r2SCAN meta-GGA run on La3RhSn3 in C2/m, #12, Mössbauer hyperfine parameters of 119Sn finished: average isomer shift relative to CaSnO3 or SnO2 = 1.92 mm/s
r2SCAN meta-GGA run on TiCu5Sn2 in P4/mmm, #123, Mössbauer hyperfine parameters of 119Sn finished: average isomer shift relative to CaSnO3 or SnO2 = 1.41 mm/s